AuTi₂Ta(PO₄)₆ (space group R3)
functional: r²SCANh
E_f: -2.38 eV atom⁻¹

bismuth iron oxide (space group Pm)
functional: r²SCAN+U
E_f: -1.53 eV atom⁻¹

Rh₄Zn₂GaGe (space group P4/mmm)
functional: r2SCAN
E_f: -0.63 eV atom⁻¹

SrAg₅F₈ (space group I-4m2)
functional: r2SCAN
E_f: -1.82 eV atom⁻¹

Li5BaYCdBiSb3 (space group P3m1)
functional: r2SCAN
E_f: -0.86 eV atom⁻¹

In5As4Sb (space group R-3m)
functional: MS-B86bl
remark: doubtful: it includes the strain energy of another functional's geometry
E_f: -0.03 eV atom⁻¹

YMn2SnSi (space group Cmcm)
functional: r2SCAN
E_f: -0.45 eV atom⁻¹

ZrCoZn (space group Imma)
functional: PBEsol
E_f: -0.28 eV atom⁻¹

Dy₄NiGa₁₂ (space group Im-3m)
functional: r2SCAN
E_f: -0.61 eV atom⁻¹

LaPdZn₃ (space group Cmcm)
functional: r2SCAN
E_f: -0.52 eV atom⁻¹

KLiCdS₂ (space group C2/m)
functional: r2SCAN
E_f: -1.23 eV atom⁻¹

MgZn₂Te₃ (space group P3m1)
functional: PET-OMAD-S (machine-learned potential)
E_f: -0.53 eV atom⁻¹

TiTa₃Si₂C₆ (space group P3m1)
functional: MS-PBEl
E_f: 0.02 eV atom⁻¹

La₆P₂SBr₃ (space group C2/m)
functional: r²SCAN+rVV10
E_f: -1.91 eV atom⁻¹

Ti₀.₂₅Mg₀.₇₅B₂ (space group P6/mmm), substitutionally disordered alloy
functional: r2SCAN
E_f: -0.38 eV atom⁻¹

Sc₂Rh₁₂Si₇ (space group P-3)
functional: r2SCAN
E_f: -0.97 eV atom⁻¹

Sn₆Se₃S₂ (space group C2/m)
functional: HSE06
remark: doubtful: it includes the strain energy of another functional's geometry
E_f: -0.25 eV atom⁻¹

In4AsP3 (space group Amm2)
functional: HSE06
E_f: -0.33 eV atom⁻¹

GaAl₂B₂Sb₅ (space group R3m)
functional: r2SCAN
E_f: 0.15 eV atom⁻¹

Ba₂Ra₄As₃I₃ (space group P-1)
functional: PET-MAD-S 1.6 (machine-learned potential)
E_f: -1.70 eV atom⁻¹

Hf6AlGaN2 (space group Amm2)
functional: r2SCAN
E_f: -1.13 eV atom⁻¹

Ge₂Sb₂Se₅ (space group P-3m1)
functional: rev-vdW-DF2
E_f: -0.25 eV atom⁻¹

CsIrNbO₆ (space group Imma)
functional: r2SCAN
E_f: -1.84 eV atom⁻¹

MnSbO₄ (space group Cmmm)
functional: r²SCAN+U
E_f: -1.83 eV atom⁻¹